Formula & Symmetry & System & Method & Remark & Result \\
\hline
NiGe6 & I4/mmm & - & r2SCAN & - & E$_{form}$ 0.21 eV atom⁻¹ \\
GaIrSrTi & No. 216 & - & r2SCAN & doubtful: two programs disagree under PBEsol & conduction-band effective mass 0.94 m0 \\
Ga$_2$MnPt$_3$ & No. 12 & - & r2SCAN & - & DOS at the Fermi level 0.21 per eV per atom \\
Cr$_2$Si$_2$Y & No. 139 & double counting: fixed, bands: pbesol, kelvin: 600 & PBEsol+DMFT at 600 K with a fixed double counting & - & smaller of the magnetic-ion shares of the valence and conduction band edge states in DMFT, taken as 0 when no gap exists or a wide band sets it 0.00 % \\
P$_2$PdSc$_6$Se$_3$ & No. 12 & - & r2SCAN & - & C$_{11}$ 177 GPa; C$_{12}$ 39.3 GPa; C$_{13}$ 49.2 GPa; C$_{22}$ 160 GPa; C$_{23}$ 75.5 GPa; C$_{33}$ 147 GPa \\
Ac$_2$Br$_2$MgN$_2$ & No. 139 & - & r2SCAN+rVV10 & - & ab-plane effective electron mass 1.2 m0; m$_e$* along c 0.23 m0 \\
Ag$_5$Pd$_5$Sn$_2$ & No. 51 & superlattice with 2/2 periodicity & PBEsol & - & E$_{form}$ -0.22 eV atom⁻¹ \\
YAl3N4 & Pmm2 & - & TPSSh & - & calculated minimum direct band gap 3.192 eV \\